Simulation summary

formula	space group	functional	result
PrPd2Al	Pnma	DFT (r2SCAN)	volume of the unit cell (16 atoms) 313.6 Å³; volume per atom 19.60 Å³
1T-MoS2	P-3m1	HSE06+D3(BJ)	unit cell volume 49.19 Å³; number of formula units Z 1
CuHg₂AlS₄	#121	OFR2	cell volume V 346.5 Å³; number of formula units Z 2; volume per atom 21.65 Å³
wurtzite InP	P63mc	r2SCAN+D3(BJ)	unit cell volume (4 atoms) 101.5 Å³
Hf₃TiPd₂	#99	DFT (LDA)	conventional cell volume 104.8 Å³; number of formula units Z 1
CrAs₂	#205	OFR2	cell volume V 218.8 Å³; number of atoms in the cell 12; volume per atom 18.24 Å³
delta-Pd₂Al₃	-	HSE12s	unit cell volume 79.10 Å³; number of formula units Z 1; volume per atom 15.82 Å³
rhombohedral BaBiO₃	#148	r2SCAN+rVV10	unit cell volume (hexagonal axes, Z = 6) 491.7 Å³; volume per atom 16.39 Å³
Hf₃SnS₄Se₂Te₂	#8	rev-vdW-DF2	volume of the conventional unit cell (24 atoms) 618.1 Å³; volume per atom 25.76 Å³
ScSbF₆	#12	DFT (r2SCAN)	conventional cell volume 284.8 Å³; number of formula units Z 2
pyrite-type MgTe₂	-	DFT-PBEsol	conventional cell volume (12 atoms) 343.0 Å³
TiAl3-type TaNi₃	-	MACE-MPA-0 (machine-learned potential)	unit-cell volume (8 atoms) 99.77 Å³
KZnNpS₃	#63	r2SCAN+rVV10	unit cell volume 603.4 Å³; number of formula units Z 4
Ho₂Co₁₂P₇	#174	DFT-PBE	conventional cell volume 250.5 Å³; number of atoms in the cell 21; volume per atom 11.93 Å³
YTh3C4	Cmmm	DFT-PBEsol	conventional cell volume (16 atoms) 285.0 Å³
Rb₂FeH₄	#139	DFT (r2SCAN)	unit-cell volume 293.9 Å³; number of formula units Z 2